First-principles data

Compound & Space group & Functional & Result \\
\hline
rubidium molybdenum oxide (Rb2Mo2O7) & Ama2 & r2SCAN shifted to the HSE06 gap & a-axis refractive index at 589 nm 1.94; refractive index n_b at 589 nm 1.90; refractive index along the c axis at 589 nm 1.89 \\
Na2Ba3C4N8 & P21/c & r2SCAN shifted to the HSE06 gap & principal refractive index at 589 nm (3° from a) 1.82; refractive index at 589 nm nearly normal to the ab plane 1.94; refractive index n_b at 589 nm 2.03 \\
nickel iridium fluoride (NiIrF6) & P-31c & r2SCAN+U shifted to the HSE06 gap & ordinary index n_o at 589 nm (E ⊥ c) 1.89; refractive index along the c axis at 589 nm 1.94 \\
Lu2Ti2O7 & C2/m & r2SCAN shifted to the HSE06 gap & refractive index at 589 nm at 27° to the c axis 1.97; refractive index n_b at 589 nm 1.98; principal refractive index at 589 nm (16° from a) 2.00 \\
Ba6RhAs2I3 & C2/m & r2SCAN+rVV10 shifted to the HSE06 gap & refractive index at 589 nm normal to the ab plane 3.34; a-axis refractive index at 589 nm 3.74; refractive index n_b at 589 nm 3.76 \\
Pr2NF3 & C2/m & r2SCAN shifted to the HSE06 gap & principal refractive index at 589 nm (33° from a) 1.94; refractive index at 589 nm at 43° to the c axis 2.01; refractive index n_b at 589 nm 2.04 \\
Rb3BrF2 & Immm & r2SCAN+rVV10 shifted to the HSE06 gap & a-axis refractive index at 589 nm 1.53; refractive index n_b at 589 nm 1.53; refractive index along the c axis at 589 nm 1.52 \\
K2Pt(CN)4I2 & P21/c & r2SCAN shifted to the HSE06 gap & refractive index at 589 nm at 3° to the c axis 1.81; index of refraction at 589 nm approximately perpendicular to the bc-plane 1.89; refractive index n_b at 589 nm 2.42 \\